formula & space group & functional & compression modulus [GPa] \\
\hline
V$_2$MoGe$_6$ & C222, No. 21 & DFT-r2SCAN & 146 \\